Calculated properties

When Rh5InS8 (#216) (at T = 600 K) is calculated with r²SCAN, the frequency below which heat is carried (50%) is 58 cm-1 and the frequency below which heat is carried (90%) is 161 cm-1.
We ran r²SCAN+rVV10 on MnAsS4 (#12) (at T = 300 K) and found that its frequency below which heat is carried (50%) is 72 cm-1 and its frequency below which heat is carried (90%) is 158 cm-1.